compound; space group; theory; result
Ti5WMn4; #123; r2SCAN; logarithmic volume derivative of the magnetic moment 2.04
Y5Sn2Sb2; #64; r²SCAN+rVV10; "logarithmic volume derivative of the magnetic moment 0.50; modulus of hydrostatic compression 65.7 GPa"
Ti6Os7Al16; Fm-3m; r2SCAN; "logarithmic volume derivative of the magnetic moment 1.98; modulus of hydrostatic compression 164 GPa"
ZnV2S4; #46; r2SCAN; "logarithmic volume derivative of the magnetic moment 0.30; modulus of hydrostatic compression 93.9 GPa"
Fe2Ni2Pd3; #12; r2SCAN; "logarithmic volume derivative of the magnetic moment 0.35; modulus of hydrostatic compression 183 GPa"
MnAu6In; #12; r2SCAN; "logarithmic volume derivative of the magnetic moment 0.19; modulus of hydrostatic compression 128 GPa"
TiCo2Zn; #225; r2SCAN; "logarithmic volume derivative of the magnetic moment 3.48; modulus of hydrostatic compression 144 GPa"
Sc2CoAl3; #194; r2SCAN; "logarithmic volume derivative of the magnetic moment 4.65; modulus of hydrostatic compression 108 GPa"
MnFeSi2O6; C2/c; r²SCAN+U; "logarithmic volume derivative of the magnetic moment 0.06; modulus of hydrostatic compression 74.7 GPa"
Sc6Sn2O; #225; r2SCAN; "logarithmic volume derivative of the magnetic moment 0.54; modulus of hydrostatic compression 85.3 GPa"
FeCoPd6; #123; r2SCAN; "logarithmic volume derivative of the magnetic moment 0.11; modulus of hydrostatic compression 182 GPa"
Cu8O8(NO3); #42; r2SCAN; "logarithmic volume derivative of the magnetic moment 0.26; modulus of hydrostatic compression 138 GPa"
Ag7CrF12; R-3; r²SCAN+U; "logarithmic volume derivative of the magnetic moment -0.26; modulus of hydrostatic compression 47.4 GPa"
ScZrCr4; #119; r2SCAN; "logarithmic volume derivative of the magnetic moment 1.40; modulus of hydrostatic compression 70.4 GPa"
MgCrIr4Ga2; #123; r2SCAN; "logarithmic volume derivative of the magnetic moment 0.86; modulus of hydrostatic compression 229 GPa"
Cr2Rh9Ir; #123; r2SCAN; "logarithmic volume derivative of the magnetic moment 2.11; modulus of hydrostatic compression 253 GPa"
TiO; #189; r²SCAN+U; "logarithmic volume derivative of the magnetic moment 5.24; modulus of hydrostatic compression 190 GPa"
Zr3Ti3Au2; #25; r2SCAN; "logarithmic volume derivative of the magnetic moment 3.49; modulus of hydrostatic compression 129 GPa"
Ca2MnCrO6; #2; r²SCAN+U; "logarithmic volume derivative of the magnetic moment 0.55; modulus of hydrostatic compression 195 GPa"
CrSe2; P-3m1; r²SCAN+rVV10; "logarithmic volume derivative of the magnetic moment 0.44; modulus of hydrostatic compression 46.2 GPa"
Fe2Co3Ge; #164; r2SCAN; "logarithmic volume derivative of the magnetic moment 0.37; modulus of hydrostatic compression 200 GPa"
VCo6Ga5; #65; r2SCAN; "logarithmic volume derivative of the magnetic moment 2.15; modulus of hydrostatic compression 184 GPa"
Nb2MoCr; #123; r2SCAN; "logarithmic volume derivative of the magnetic moment 6.84; modulus of hydrostatic compression 174 GPa"
Y3Ag; #123; r2SCAN; "logarithmic volume derivative of the magnetic moment -0.40; modulus of hydrostatic compression 50.3 GPa"